Calculated properties

Formula; Symmetry; Case; Method; Remark; Result
ScPt2Zn; I-4m2; (100) surface, 5.7 Å film; DFT (r2SCAN); -; electronic DOS in a window of about ±0.2 eV centered on the Fermi energy 0.651 states/eV per atom
SnCdAg2Se2Te2; Fmm2, no. 42; -; DFT (PBEsol); -; mean atomic volume 29.9 Å3/atom
Cs3PuO4(OH)2·3H2O; C2/c; -; hybrid DFT (HSE06); -; calculated smallest direct band-gap energy Eg,dir 3.83 eV
Sn2CuNi4Y; R-3m, no. 166; -; DFT (r2SCAN); metallic, and in good metals electrons carry most of the heat; "Pugh's ductility index (B/G) 3.14; longitudinal sound velocity vL 4.54 km/s; shear sound velocity 2.14 km/s; Debye velocity 2.41 km/s; Debye temperature 288 K; κ_min 0.79 W/m·K"
Mg2Ge3O8; P6_3mc, no. 186; temperature: 300; DFT (r2SCAN); -; "phonon thermal conductivity κph in the direction where it is highest, from the Boltzmann equation with r2SCAN at 300 K 15.34 W/m·K; r2SCAN-BTE orientationally averaged lattice thermal conductivity at 300 K in the isotopically pure limit 13.64 W/m·K; 4ph scattering rate Γ_4ph normalised by the total rate for heat-carrying modes at 300 K (BTE with r2SCAN force constants) 2.0 %; Λ50 at 300 K (phonon BTE, r2SCAN) 60.1 nm; κph,a (300 K, r2SCAN BTE) 15.34 W/m·K; lattice thermal conductivity along the b axis at 300 K (BTE, r2SCAN) 15.34 W/m·K"
Rh5Mg4Sc; P4/mmm, no. 123; -; DFT (r2SCAN); -; "EFG tensor eigenvalue Vzz for Sc -0.08 ×10²¹ V/m²; quadrupole asymmetry parameter for scandium 0.00; modulus of the scandium nuclear quadrupole coupling e²Qq/h 0.432 MHz; frequency of the uppermost Sc NQR line 0.093 MHz"
In4Bi2S9; P2_1/m, no. 11; at 300 K; r²SCAN+rVV10; -; "median velocity of phonons carrying heat along the best-conducting direction 1.1 km/s; median lifetime of phonons carrying heat along the best-conducting direction 3.3 ps"
Ni4Ti3Sb4; I-42m, no. 121; electrons in the conduction band; r²SCAN with spin–orbit coupling; The undoped crystal's own electrons and holes change the coefficient by 10 μV/K or more up to 10¹⁸ per cm³ at 600 K and up to 10¹⁹ at 900 K, and the second set's often at heavier doping and lower temperature too. Those values hang on the gap, and on giving electrons and holes the same relaxation time. HSE06 gives these bands a gap of 0.81 eV; "S (300 K, doping 1e+18 cm⁻³) -587 μV K⁻¹; S (300 K, doping 1e+19 cm⁻³) -390 μV K⁻¹; S (300 K, doping 1e+20 cm⁻³) -205 μV K⁻¹; S (300 K, doping 1e+21 cm⁻³) -69 μV K⁻¹"
Bi2Ba4N; I4/mmm, no. 139; -; r²SCAN+rVV10; -; total magnetic moment per atom 0.10 μ_B/atom
ZnCeGeO; P4/nmm, no. 129; -; DFT (r2SCAN); -; "perceptual lightness L* 72; CIELAB a* 6; b* coordinate in CIELAB colour space 28; CIELAB chroma C* 29"
ZnTi3N; Pm-3m, no. 221; B_{i}×, 35-atom cell, from the pure elements; hybrid DFT (HSE06); doubtful: it includes the strain energy of another functional's geometry; formation energy E_f 0.18 eV
ZnRh2V; Fm-3m, no. 225; -; DFT (r2SCAN); -; local magnetic moment on Rh 0.11 Bohr magnetons
PaCoON; P4/mmm, no. 123; -; DFT (r2SCAN); -; "real dielectric function ε1(633 nm) 9.1; imaginary part of the dielectric function at 633 nm 5.8"
ReBa2H7; Fmm2, no. 42; -; DFT (r2SCAN); -; "mean Bader basin volume V_Bader of Ba 27.7 Å³; mean Bader basin volume V_Bader of Re 17.7 Å³; mean Bader basin volume V_Bader of H 9.9 Å³"
NaNb13O33; C2/m; -; r²SCAN with spin–orbit coupling; -; Eg (r2SCAN+SOC) 2.25 eV
ZnTe; Cmcm, no. 63; -; r²SCAN+rVV10; -; "reflectivity (450 nm) 41 %; reflectivity (550 nm) 37 %; reflectivity (633 nm) 34 %; reflectivity (650 nm) 33 %"